DFT-r2SCAN predicts that BeHoKF6 [P2_1/m] has a unit cell volume (18 atoms) of 232.4 Å³ and a volume per atom of 12.91 Å³.